DFT (r2SCAN) gives NaIrAsO6 in P-31c an E_hull of 56 meV/atom, a cohesion energy of 4.30 eV per atom, a volumetric mass density of 5.81 g/cm^3 and a SOC-corrected formation energy of -1.180 eV per atom.

r²SCAN+rVV10 gives LiBaYCl6 in P-31c an E_hull of 51 meV/atom, a cohesion energy of 4.43 eV per atom and a volumetric mass density of 2.87 g/cm^3.

r²SCAN+rVV10 predicts that RaFe2Se4 in I4/m has an E_hull of 0.0 meV/atom, a cohesion energy of 4.20 eV per atom, a volumetric mass density of 5.99 g/cm^3 and a SOC-corrected formation energy of -1.009 eV per atom.

DFT (r2SCAN) predicts that Sr2Al2O5 in Ima2 has an E_hull of 52 meV/atom, a cohesion energy of 5.99 eV per atom and a volumetric mass density of 4.59 g/cm^3.

r²SCAN+rVV10 gives Rb2NaTl3I6 in C2/m an E_hull of 27 meV/atom, a cohesion energy of 2.70 eV per atom, a volumetric mass density of 5.09 g/cm^3 and a SOC-corrected formation energy of -1.101 eV per atom.

r²SCAN+U predicts that Li3V(PO4)2 in P-1 has an E_hull of 18 meV/atom and a volumetric mass density of 3.22 g/cm^3.

DFT (r2SCAN) gives BaCaSn in Pnma an E_hull of 0.0 meV/atom, a cohesion energy of 3.29 eV per atom, a volumetric mass density of 4.30 g/cm^3 and a SOC-corrected formation energy of -0.827 eV per atom.

DFT (r2SCAN) predicts that CaZnOSe in Pnma has an E_hull of 36 meV/atom, a cohesion energy of 4.23 eV per atom and a volumetric mass density of 4.38 g/cm^3.

DFT (r2SCAN) predicts that Ba2PdTiO6 in Fm-3m has an E_hull of 41 meV/atom, a cohesion energy of 5.49 eV per atom and a volumetric mass density of 6.80 g/cm^3.

r²SCAN+rVV10 predicts that NaIn4I5 in I4/m has an E_hull of 55 meV/atom, a cohesion energy of 2.56 eV per atom, a volumetric mass density of 4.73 g/cm^3 and a SOC-corrected formation energy of -0.641 eV per atom.

DFT (r2SCAN) predicts that KThReN4 in P21/m has an E_hull of 19 meV/atom, a cohesion energy of 5.68 eV per atom, a volumetric mass density of 5.87 g/cm^3 and a SOC-corrected formation energy of -0.888 eV per atom.

r²SCAN+rVV10 predicts that C13H10F2N2O3 in P-1 has an E_hull of 257 meV/atom, a cohesion energy of 5.16 eV per atom and a volumetric mass density of 1.59 g/cm^3.

r²SCAN+rVV10 predicts that SiH2S in Pmmn has an E_hull of 17 meV/atom, a cohesion energy of 3.42 eV per atom and a volumetric mass density of 1.62 g/cm^3.

r²SCAN+U+rVV10 predicts that CrSn2F6 in C2/c has an E_hull of 127 meV/atom, a volumetric mass density of 5.10 g/cm^3 and a SOC-corrected formation energy of -2.432 eV per atom.

r²SCAN+U gives Cs4TlPu3O12 in I4/mmm an E_hull of 58 meV/atom and a volumetric mass density of 7.58 g/cm^3.

r²SCAN+U gives PuGeF6 in R-3m an E_hull of 256 meV/atom and a volumetric mass density of 4.27 g/cm^3.

r²SCAN+rVV10 predicts that C4H6N8O4 in Fdd2 has an E_hull of 432 meV/atom, a cohesion energy of 4.45 eV per atom and a volumetric mass density of 1.94 g/cm^3.

r²SCAN+U gives Rb2Cu(H2P2O7)2·2H2O in P-1 an E_hull of 3 meV/atom and a volumetric mass density of 2.74 g/cm^3.

r²SCAN+rVV10 predicts that C5H4CoNO3P in P21/c has an E_hull of 198 meV/atom, a cohesion energy of 5.26 eV per atom and a volumetric mass density of 2.28 g/cm^3.

r²SCAN+U predicts that MnHfO3 in R-3 has an E_hull of 31 meV/atom, a volumetric mass density of 7.66 g/cm^3 and a SOC-corrected formation energy of -3.095 eV per atom.

r²SCAN+rVV10 predicts that SmYS2I2 in Pmm2 (remark: 4f levels left out) has an E_hull of 18 meV/atom, a volumetric mass density of 4.42 g/cm^3 and a SOC-corrected formation energy of -2.053 eV per atom.

r²SCAN+rVV10 gives RbNpCl2F6 in Immm an E_hull of 77 meV/atom, a cohesion energy of 4.17 eV per atom, a volumetric mass density of 3.52 g/cm^3 and a SOC-corrected formation energy of -2.824 eV per atom.

r²SCAN+U gives NiZr4(PO4)6 in Pc an E_hull of 7 meV/atom and a volumetric mass density of 3.32 g/cm^3.

DFT (r2SCAN) predicts that SrCdP4O12 in P21/c has an E_hull of 0.0 meV/atom, a cohesion energy of 5.26 eV per atom and a volumetric mass density of 3.59 g/cm^3.

r²SCAN+rVV10 gives Na2CdSe2 in P3m1 an E_hull of 32 meV/atom, a cohesion energy of 2.84 eV per atom and a volumetric mass density of 4.28 g/cm^3.

DFT (r2SCAN) predicts that skutterudite CoAs3 has an E_hull of 0.0 meV/atom, a cohesion energy of 3.62 eV per atom and a volumetric mass density of 6.83 g/cm^3. In experiments on it, the density is 6.73 g/cm³ (skutterudite).

DFT (r2SCAN) gives K2Sb(CO3)(PO4) in P21/m an E_hull of 0.0 meV/atom, a cohesion energy of 4.92 eV per atom, a volumetric mass density of 2.85 g/cm^3 and a SOC-corrected formation energy of -1.988 eV per atom.

DFT (r2SCAN) predicts that beta′-MoO3 has an E_hull of 0.0 meV/atom, a cohesion energy of 5.61 eV per atom and a volumetric mass density of 4.46 g/cm^3. Experimentally, MoO3 (rhombic, Pnma) has a cohesive energy of 5.5367 eV per atom (0 K) and a density of 4.7 g/cm³.

DFT (r2SCAN) predicts that BaYAgS3 in Cmcm has an E_hull of 0.0 meV/atom, a cohesion energy of 4.89 eV per atom and a volumetric mass density of 4.87 g/cm^3.

DFT (r2SCAN) gives VO2F in Cc an E_hull of 32 meV/atom, a cohesion energy of 5.42 eV per atom and a volumetric mass density of 3.41 g/cm^3.

r²SCAN+rVV10 predicts that KBaLaBr6 in P-31c has an E_hull of 108 meV/atom, a cohesion energy of 4.03 eV per atom and a volumetric mass density of 3.66 g/cm^3.

r²SCAN+rVV10 predicts that C34H28CaN2O8P2 in C2 has an E_hull of 202 meV/atom, a cohesion energy of 5.28 eV per atom and a volumetric mass density of 1.52 g/cm^3.